[HSE06 hybrid DFT] tetragonal RhReZr2 [P4/mmm], on the lattice of Zr2FeRh: lowest zone-centre optic mode frequency (negative when imaginary) = 123.9 cm^-1
[r2SCAN meta-GGA] cubic TlNiCoMn [F-43m]: lowest zone-centre optic mode frequency (negative when imaginary) = 167.5 cm^-1